Calculated properties

Ba2RuPtP [P4/nmm] by r2SCAN+rVV10 -> energy above hull 78 meV/atom, cohesive energy 5.01 eV/atom, states at Fermi level 0.42 per eV per atom, unenhanced Sommerfeld coefficient 4.90 mJ/(mol K²), density 7.37 g/cm³, formation energy with spin-orbit coupling -0.813 eV/atom
Ca2ScRh7P3 [I-4m2] by r²SCAN -> energy above hull 0.0 meV/atom, cohesive energy 5.31 eV/atom, states at Fermi level 0.52 per eV per atom, unenhanced Sommerfeld coefficient 15.9 mJ/(mol K²), density 7.43 g/cm³